First-principles data

When Zn5TeSe4 [I-4m2, No. 119] is calculated with r2SCAN+rVV10, the net magnetization is 0.0 μB/atom.
We ran r2SCAN on MgCu4Sb [F-43m] and found that its electronic density of states at the Fermi level N(EF) is 0.33 per eV per atom.
We ran r2SCAN on Re4Si7 [Cm] and found that its ΔHf is -0.4 eV atom⁻¹.
When Cs2RbPuCl6 [P21/c] is calculated with r2SCAN+rVV10, the E_above_hull is 23 meV atom⁻¹, the cohesive energy Ec is 3.82 eV atom⁻¹, the D_calc is 3.69 g/cm³ and the E_form (SOC) is -2.416 eV atom⁻¹.
We ran r2SCAN on CaAgF4 [I4/mcm, No. 140] and found that its D_calc is 4.54 g/cm³, its signed distance to the hull of all other phases (positive above) is -12 meV atom⁻¹ and its cohesive energy Ec is 4.21 eV atom⁻¹.
When T′-La2CuO4 [I4/mmm, No. 139] (ε_biax = -2.25% in the (100) plane) is calculated with PBEsol, the average DOS within approximately ±0.2 eV of the Fermi level is 0.186 states/eV per atom, the energy relative to the unstrained structure is 9.475 meV atom⁻¹ and the direction-averaged in-plane stress σip (positive for tension) is -5.006 GPa.
We ran HSE06 on 1T-HfSe2 [P-3m1, No. 164] and found that its calculated Eg is 1.0 eV. In the lab, it shows a band gap of 1.13 eV (CdI2 type, indirect, optical absorption).
When Aurivillius-phase SrBi4Ti4O15 [Cmc2_1, No. 36] is calculated with r2SCAN, the D_calc is 7.34 g/cm³, the signed distance to the hull of all other phases (positive above) is 3 meV atom⁻¹ and the cohesive energy Ec is 5.54 eV atom⁻¹. Experiment gives it a density of 7.4456 g/cm³ (orthorhombic, four-layer bismuth layer structure, ceramic, X-ray density, X-ray diffraction).
We ran r2SCAN+U+rVV10 on NH4Fe(HPO3)2 [P63mc] and found that its average QTAIM atomic volume of N is 15.2 Å3, its average QTAIM atomic volume of H is 4.7 Å3, its average QTAIM atomic volume of Fe is 7.4 Å3, its average QTAIM atomic volume of P is 3.7 Å3 and its average QTAIM atomic volume of O is 15.6 Å3.
We ran r2SCAN on Y4ZnInO [Cmcm] and found that its Zn-site Vzz is 2.72 ×10²¹ V/m², its EFG asymmetry parameter η at the Zn site is 0.21, its magnitude of e²qQ/h at the Zn site is 8.02 MHz, its highest Zn NQR frequency is 2.38 MHz, its In-site Vzz is -0.92 ×10²¹ V/m² and its EFG asymmetry parameter η at the In site is 0.92.
When Y4Ni3Ir [Pmm2, No. 25] is calculated with r2SCAN, the D(EF) with spin-orbit interaction is 0.71 per eV per atom and the cohesive energy with SOC is 5.05 eV atom⁻¹.
We ran r2SCAN on Pd5In [Cmmm] and found that its avg. Bader charge (Pd) is -0.18 e and its avg. Bader charge (In) is 0.88 e.
When SbO2F [C2/c, No. 15] is calculated with r2SCAN, the rms atomic displacement of antimony per Cartesian direction at 0 K is 0.029 angstrom, the rms atomic displacement of oxygen per Cartesian direction at 0 K is 0.057 angstrom and the rms atomic displacement of fluorine per Cartesian direction at 0 K is 0.059 angstrom.
We ran r2SCAN on DyCoIn5 [P4/mmm, No. 123] and found that its ρλ product along the least favorable axis is 29.4 ×10⁻¹⁶ Ω m².
We ran r2SCAN+rVV10 on non-crystalline Ta21.1La10.4O68.5 (remark: a learned potential made the glass) and found that its average La Born effective charge Z* is 4.39 e, its average O Born effective charge Z* is -2.41 e and its average Ta Born effective charge Z* is 5.65 e.
When NaNO2 [Imm2, No. 44] is calculated with r2SCAN+D3, the K0 is 33 GPa. Measurements on it find a bulk modulus of 21.9 GPa (single crystal, diamond-anvil single-crystal XRD).